DFT results

Crystal, Symmetry, Theory, αs (opaque sample) [%], T_vis of a 10 nm film [%], Hyperbolic window width [eV], Mean interband ε″ (800–2500 nm)
BaMgZnBi2, P3m1, r2SCAN+rVV10, 59, 29, 0.00, 3.5
CCrGaMn, No. 186, r²SCAN, 46, 22, 0.00, 36
CaN₄Y₂Zr, No. 10, r²SCAN, 70, 56, 0.00, 3.1
Ag₃AuTe₂, No. 72, r2SCAN+rVV10, 57, 29, 0.00, 7.5
Sr2ZnGe2, C2/m, r²SCAN, 53, 21, 0.00, 11
Ca2GeN2, P42/mbc, r²SCAN, 71, 75, 0.79, 4.7
Bi₂Cs₂SY₂, No. 139, r2SCAN+rVV10, 69, 49, 0.00, 3.2
KCuZrTeS2, Cmcm, r2SCAN+rVV10, 70, 48, 0.00, 1.3